* YSc2Pt9 in P4/mmm, no. 123: DFT-r2SCAN energy above hull 6 meV/atom, cohesive energy 6.37 eV/atom, states at Fermi level 0.74 per eV per atom, unenhanced Sommerfeld coefficient 21.0 mJ/(mol K²), density 16.5 g/cm³, formation energy with spin-orbit coupling -1.056 eV/atom
* BaLa5Ag6 in Cmmm, no. 65: DFT-r2SCAN energy above hull 30 meV/atom, cohesive energy 3.48 eV/atom, states at Fermi level 0.78 per eV per atom, unenhanced Sommerfeld coefficient 22.2 mJ/(mol K²), density 7.15 g/cm³
* Sc2GaSi in P2_1/m, no. 11: DFT-r2SCAN energy above hull 0.0 meV/atom, cohesive energy 4.68 eV/atom, states at Fermi level 0.61 per eV per atom, unenhanced Sommerfeld coefficient 5.76 mJ/(mol K²), density 4.10 g/cm³
* Sc2ZrRu3 in P-3m1, no. 164: DFT-r2SCAN energy above hull 1 meV/atom, cohesive energy 6.10 eV/atom, states at Fermi level 0.52 per eV per atom, unenhanced Sommerfeld coefficient 7.32 mJ/(mol K²), density 8.08 g/cm³